We ran HISS on rhombohedral TiZn$_2$GeO$_6$ (R3, rhombohedral) and found that its cell volume V (hexagonal axes, Z = 3) is 289.5 Å³.
We ran PBEsol on hexagonal Ga$_3$PAs$_2$ (P6$_3$mc, hexagonal) and found that its volume of the conventional unit cell is 261.1 Å³, its number of formula units Z is 2 and its volume per atom is 21.76 Å³.
We ran LDA on orthorhombic copper(I) telluride (Cu$_2$Te) (Imm2, orthorhombic) and found that its cell volume V (Z = 2) is 118.0 Å³.
We ran r²SCAN+rVV10 on orthorhombic InZnMg$_2$ (Cmmm, orthorhombic) and found that its volume of the unit cell is 159.9 Å³ and its number of formula units Z is 2.
When cubic Sn$_5$Si$_3$ (P$\bar{4}$3m, cubic) is calculated with PBEsol, the cell volume (8 atoms) is 230.3 Å³.
We ran LDA on GeSe2 (I4/mcm) and found that its volume of the unit cell (Z = 4) is 258.5 Å³.
We ran r2SCAN on Hg3Sb (Pmmm) and found that its cell volume is 104.7 Å³ and its number of atoms in the cell is 4.
When rhombohedral bismuth chromite (BiCrO$_3$) (R3c, rhombohedral) is calculated with r2SCAN (remark: not the ground state), the unit cell volume (hexagonal axes, 30 atoms) is 359.7 Å³ and the volume per atom is 11.99 Å³.
When RbK7Mn2O6 (C2/m) is calculated with PBE+U, the volume of the conventional unit cell is 745.9 Å³ and the number of formula units Z is 2.
When Cr6InP (Pm-3) is calculated with SevenNet-l3i5 (machine-learned potential), the unit cell volume (Z = 1) is 99.11 Å³.
We ran PBE+D3(BJ) on B1 silver chloride and found that its unit cell volume (8 atoms) is 169.1 Å³ and its volume per atom is 21.14 Å³.
When monoclinic Ti$_8$La$_2$Ca$_5$O$_{24}$ (Pm, monoclinic) is calculated with PBE0, the unit cell volume is 452.4 Å³ and the number of atoms in the cell is 39.
When tetragonal ZnPt$_{10}$OsNi$_4$ (P4/mmm, tetragonal) is calculated with r2SCAN, the unit cell volume is 224.0 Å³, the number of atoms in the cell is 16 and the volume per atom is 14.00 Å³.
We ran r2SCAN on monoclinic Cd$_3$MgTe$_3$Se (Pm, monoclinic) and found that its volume of the conventional unit cell is 265.7 Å³ and its number of atoms in the cell is 8.
When orthorhombic NiCs$_2$Te$_2$ (Immm, orthorhombic) is calculated with r²SCAN+rVV10, the cell volume is 361.5 Å³, the number of formula units Z is 2 and the volume per atom is 36.15 Å³.
When orthorhombic SnGeO$_4$ (Cmmm, orthorhombic) is calculated with SevenNet-0 (machine-learned potential), the conventional cell volume is 133.8 Å³ and the number of atoms in the cell is 12.